formula; symmetry; functional; remark; result
Pb2CuPuO8; C2/m; r²SCAN+U; -; net magnetic moment 0.00 μB/formula unit
trigonal Hf2ZrVS8; No. 164; DFT (LDA); another spin order may be lower; total magnetic moment per formula unit 1.02 μB
tetragonal BaOs2Si2; No. 139; DFT-r2SCAN; -; total spin moment per formula unit 0.00 μB
BaNi3V2O8(OH)2; R-3m; r²SCAN+U; -; total spin moment 0.00 μB per formula unit
triclinic MgFeGeVO6; No. 1; r²SCAN+U; -; total magnetic moment 0.00 μB/formula unit
Ca4MnO5; Cm; r²SCAN+U; -; magnetic moment per formula unit 0.00 μB
rhombohedral VMo2C2; No. 166; DFT-r2SCAN; -; magnetic moment per formula unit 0.00 μB
monoclinic Mg2AlF7; No. 8; DFT-HSE06; -; net moment per formula unit 0.00 μB
monoclinic GdPd3As2; No. 12; DFT-r2SCAN; the magnetic order is undecided; total magnetic moment 0.00 μB/formula unit
orthorhombic TiVO4; No. 65; r²SCAN+U; -; net moment 0.00 μB/formula unit
triclinic Ag2Cr5Ge4O14; No. 1; PBE+U; another spin order may be lower; net moment per formula unit 4.0 μB
orthorhombic Ba2AgZn3; No. 69; DFT-r2SCAN; -; magnetic moment 0.00 μB/formula unit